tetragonal HfInZr4 in P4/mmm; PET-OMat-S (machine-learned potential); volume of the unit cell: 137.3 Å³; number of formula units Z: 1; volume per atom: 22.89 Å³